formula  space group  method  ratio of bulk to shear moduli (K/G)  longitudinal speed of sound [km/s]  vt [km/s]  vm [km/s]  Debye temperature θD [K]  lower limit of lattice thermal conductivity [W m-1 K-1]
intermetallic HfTiPd2Sn2  Pm  r2SCAN meta-GGA  2.29  4.78  2.51  2.81  306  0.73